Calculated properties

Au₃Pb₇Pt₇Sc₃Sn₃Zr₇ in #160 by r²SCAN+rVV10 → magnetic moment 0.00 μB/formula unit